{"compound": "tetragonal Ba₃In₂O₅Se", "space_group": "P4/mmm", "system": "CB electrons", "method": "HSE06 with spin–orbit coupling", "maximum power factor per unit relaxation time (PF/τ) at 300 K [×10¹⁰ W/(m K² s)]": 2.0, "maximum power factor per unit relaxation time (PF/τ) at 600 K [×10¹⁰ W/(m K² s)]": 5.5, "maximum power factor per unit relaxation time (PF/τ) at 900 K [×10¹⁰ W/(m K² s)]": 9.9}
{"compound": "rhombohedral Ca₂Hf₇O₁₆", "space_group": "R3̄", "system": "holes", "method": "HSE06 with spin–orbit coupling", "maximum power factor per unit relaxation time (PF/τ) at 300 K [×10¹⁰ W/(m K² s)]": 6.9, "maximum power factor per unit relaxation time (PF/τ) at 600 K [×10¹⁰ W/(m K² s)]": 12, "maximum power factor per unit relaxation time (PF/τ) at 900 K [×10¹⁰ W/(m K² s)]": 16}
{"compound": "orthorhombic Ag₂Se", "system": "holes", "method": "r2SCAN with spin–orbit coupling", "remark": "The undoped crystal's own electrons and holes change the coefficient by 10 μV/K or more up to 10²⁰ per cm³ at 300 K, up to 10²⁰ at 600 K and up to 10²¹ at 900 K, and the second set's often at heavier doping and lower temperature too. Those values, of which some even have their sign reversed, hang on the overlap, and on giving electrons and holes the same relaxation time. r2SCAN can close a real gap. HSE06 gives these bands no gap", "maximum power factor per unit relaxation time (PF/τ) at 300 K [×10¹⁰ W/(m K² s)]": 9.4, "maximum power factor per unit relaxation time (PF/τ) at 600 K [×10¹⁰ W/(m K² s)]": 31, "maximum power factor per unit relaxation time (PF/τ) at 900 K [×10¹⁰ W/(m K² s)]": 43}
{"compound": "monoclinic Ge₂Sb₂Te₅", "space_group": "Cm", "system": "holes", "method": "HSE06 with spin–orbit coupling", "maximum power factor per unit relaxation time (PF/τ) at 300 K [×10¹⁰ W/(m K² s)]": 14, "maximum power factor per unit relaxation time (PF/τ) at 600 K [×10¹⁰ W/(m K² s)]": 39, "maximum power factor per unit relaxation time (PF/τ) at 900 K [×10¹⁰ W/(m K² s)]": 55}
{"compound": "tetragonal ZnBeS₂", "space_group": "P4̄m2", "system": "holes", "method": "r2SCAN with spin–orbit coupling", "maximum power factor per unit relaxation time (PF/τ) at 300 K [×10¹⁰ W/(m K² s)]": 9.8, "maximum power factor per unit relaxation time (PF/τ) at 600 K [×10¹⁰ W/(m K² s)]": 34, "maximum power factor per unit relaxation time (PF/τ) at 900 K [×10¹⁰ W/(m K² s)]": 68}
{"compound": "orthorhombic Y₃SbO₇", "space_group": "Cmcm", "system": "holes", "method": "r2SCAN with spin–orbit coupling", "maximum power factor per unit relaxation time (PF/τ) at 300 K [×10¹⁰ W/(m K² s)]": 6.6, "maximum power factor per unit relaxation time (PF/τ) at 600 K [×10¹⁰ W/(m K² s)]": 16, "maximum power factor per unit relaxation time (PF/τ) at 900 K [×10¹⁰ W/(m K² s)]": 22}
{"compound": "orthorhombic Ag₂HgGeTe₂Se₂", "space_group": "Fmm2", "system": "CB electrons", "method": "r2SCAN with spin–orbit coupling", "remark": "The undoped crystal's own electrons and holes change the coefficient by 10 μV/K or more up to 10¹⁹ per cm³ at 300 K, up to 10¹⁹ at 600 K and up to 10²⁰ at 900 K, and the second set's often at heavier doping and lower temperature too. Those values hang on the overlap, and on giving electrons and holes the same relaxation time. r2SCAN can close a real gap. HSE06 gives these bands a gap of 0.20 eV", "maximum power factor divided by relaxation time at 300 K with a Seebeck coefficient magnitude of at least 100 μV/K [×10¹⁰ W/(m K² s)]": 2.8, "maximum power factor divided by relaxation time at 600 K with a Seebeck coefficient magnitude of at least 100 μV/K [×10¹⁰ W/(m K² s)]": 9.2, "maximum power factor divided by relaxation time at 900 K with a Seebeck coefficient magnitude of at least 100 μV/K [×10¹⁰ W/(m K² s)]": 22}
{"compound": "monoclinic Na₂Cu₄S₃", "space_group": "C2/m", "system": "holes", "method": "HSE06 with spin–orbit coupling", "maximum power factor per unit relaxation time (PF/τ) at 300 K [×10¹⁰ W/(m K² s)]": 8.3, "maximum power factor per unit relaxation time (PF/τ) at 600 K [×10¹⁰ W/(m K² s)]": 20, "maximum power factor per unit relaxation time (PF/τ) at 900 K [×10¹⁰ W/(m K² s)]": 29}
{"compound": "orthorhombic In₄SeS₅", "space_group": "Pmmn", "system": "CB electrons", "method": "r2SCAN with spin–orbit coupling", "remark": "The undoped crystal's own electrons and holes change the coefficient by 10 μV/K or more up to 10¹⁸ per cm³ at 900 K, and the second set's often at heavier doping and lower temperature too. Those values hang on the gap, and on giving electrons and holes the same relaxation time. r2SCAN usually makes a gap too narrow. HSE06 gives these bands a gap of 1.27 eV", "maximum power factor per unit relaxation time (PF/τ) at 300 K [×10¹⁰ W/(m K² s)]": 1.5, "maximum power factor per unit relaxation time (PF/τ) at 600 K [×10¹⁰ W/(m K² s)]": 4.0, "maximum power factor per unit relaxation time (PF/τ) at 900 K [×10¹⁰ W/(m K² s)]": 7.2}
{"compound": "C2H5KN3O4PS", "space_group": "P-1", "system": "electrons", "method": "HSE06 with spin–orbit coupling", "maximum power factor per unit relaxation time (PF/τ) at 300 K [×10¹⁰ W/(m K² s)]": 6.6, "maximum power factor per unit relaxation time (PF/τ) at 600 K [×10¹⁰ W/(m K² s)]": 8.2, "maximum power factor per unit relaxation time (PF/τ) at 900 K [×10¹⁰ W/(m K² s)]": 7.7}
{"compound": "hexagonal KCa(CO₃)F", "space_group": "P6̄m2", "system": "CB electrons", "method": "HSE06 with spin–orbit coupling", "maximum power factor per unit relaxation time (PF/τ) at 300 K [×10¹⁰ W/(m K² s)]": 3.3, "maximum power factor per unit relaxation time (PF/τ) at 600 K [×10¹⁰ W/(m K² s)]": 9.1, "maximum power factor per unit relaxation time (PF/τ) at 900 K [×10¹⁰ W/(m K² s)]": 16}
{"compound": "tetragonal BaYSe₂F", "space_group": "P4/mmm", "system": "holes", "method": "HSE06 with spin–orbit coupling", "maximum power factor divided by relaxation time at 300 K with a Seebeck coefficient magnitude of at least 100 μV/K [×10¹⁰ W/(m K² s)]": 4.0, "maximum power factor divided by relaxation time at 600 K with a Seebeck coefficient magnitude of at least 100 μV/K [×10¹⁰ W/(m K² s)]": 26}
{"compound": "Ca2NI", "space_group": "P63/mmc", "system": "holes", "method": "HSE06 with spin–orbit coupling", "maximum power factor per unit relaxation time (PF/τ) at 900 K [×10¹⁰ W/(m K² s)]": 24}
{"compound": "orthorhombic CaTi₅O₁₁", "space_group": "Pnma", "system": "CB electrons", "method": "r2SCAN with spin–orbit coupling", "maximum power factor per unit relaxation time (PF/τ) at 300 K [×10¹⁰ W/(m K² s)]": 9.1, "maximum power factor per unit relaxation time (PF/τ) at 600 K [×10¹⁰ W/(m K² s)]": 14, "maximum power factor per unit relaxation time (PF/τ) at 900 K [×10¹⁰ W/(m K² s)]": 16}
{"compound": "tetragonal MgGa₂SiAs₄", "space_group": "I4̄2m", "system": "CB electrons", "method": "HSE06 with spin–orbit coupling", "maximum power factor per unit relaxation time (PF/τ) at 300 K [×10¹⁰ W/(m K² s)]": 5.7, "maximum power factor per unit relaxation time (PF/τ) at 600 K [×10¹⁰ W/(m K² s)]": 24, "maximum power factor per unit relaxation time (PF/τ) at 900 K [×10¹⁰ W/(m K² s)]": 53}
{"compound": "sphene (CaTiSiO₅)", "space_group": "C2/c", "system": "holes", "method": "r2SCAN with spin–orbit coupling", "maximum power factor per unit relaxation time (PF/τ) at 300 K [×10¹⁰ W/(m K² s)]": 17, "maximum power factor per unit relaxation time (PF/τ) at 600 K [×10¹⁰ W/(m K² s)]": 30, "maximum power factor per unit relaxation time (PF/τ) at 900 K [×10¹⁰ W/(m K² s)]": 33}